Simulation summary

compound & symmetry & case & method & remark & result \\
\hline
PrAuBi2 & P4/nmm, No. 129 & - & r²SCAN+rVV10 & - & CIELAB lightness L* 83; CIELAB red-green coordinate a* -1; b* 1; chroma C* 2 \\
Nb2Se3 & P3m1, No. 156 & - & r²SCAN+rVV10 & - & CIELAB lightness L* 68; CIELAB red-green coordinate a* 3; b* -5; chroma C* 6 \\
Ba4PtAu & P4/mmm, No. 123 & - & r2SCAN & - & Vzz(Ba) -0.94 ×10²¹ V/m²; η of the EFG at Ba 1; size of the Ba NMR quadrupolar coupling CQ 5.35 MHz; highest ν_NQR(Ba) 3.09 MHz \\
P63mc InN(0001)A on P63/mmc GaS(0001) & - & - & r²SCAN+rVV10 & - & ideal work of separation (W_sep) 0.52 J/m2; closest atomic contact across the interface 1.66 Å; interfacial dipole -0.41 eV \\
Ca2SnGeS4 & P2/m & on the lattice of Ca2SnGeSe4 & PBEsol & - & calculated direct band gap 1.213 eV \\
Bi2GeS4 & R-3m, No. 166 & - & r²SCAN+rVV10 & - & energy above the ground-state hull 68 meV/atom; atomization energy per atom 3.41 eV per atom; density 6.05 g/cm³; formation energy with SOC -0.254 eV per atom \\
corundum-type Mg4Ta2O9 & - & Ta-on-Mg antisite defect, 4d site at (1/3, 2/3, 0.31) & r²SCAN with HSE06 band edges & - & trap level Et − Ev (0/-1) 5.09 eV; trap depth Ec − Et (0/-1) 0.86 eV; trap level Et − Ev (-1/-2) 5.76 eV \\
Zn3GaAl & C2/m, No. 12 & - & r2SCAN & - & CIELAB lightness L* 93; CIELAB red-green coordinate a* 0.00; b* -1; chroma C* 1 \\
Au8Ga & I4/mmm, No. 139 & - & r2SCAN & - & g(EF) 0.30 per eV per atom \\
Ba4Ti11O26 & P1, No. 1 & - & r2SCAN & signs depend on the cell's orientation & SHG coefficient d13 -0.44 pm/V; SHG coefficient d23 -0.43 pm/V; SHG coefficient d12 -0.27 pm/V; SHG coefficient d14 0.05 pm/V \\
MgVSi2O6 & C2/c, No. 15 & - & HSE06 & - & largest sphere-integrated V moment magnitude 2.22 Bohr magnetons \\
CrHf3Se6 & R-3, No. 148 & - & r2SCAN & - & density of states at the Fermi energy including spin-orbit interaction 0.29 per eV per atom \\
Ti2TlC MAX phase & - & (0001) slab & r2SCAN & - & E_surf 1.75 J/m2 \\
AgGaS2 & Pna2_1, No. 33 & Ag-on-Ga antisite defect & r²SCAN with HSE06 band edges & - & number of unpaired electrons (q = 0) 2; number of unpaired electrons (q = -1) 1; number of unpaired electrons (q = -2) 0.00 \\
LaFeNi & Imma, No. 74 & - & r2SCAN & - & d ln μ/d ln V of the magnetic moment μ 0.85; incompressibility K 85.5 GPa \\
Mn2Ga3 & P-3m1 & - & PBEsol & - & calculated band gap Eg 0.00 eV \\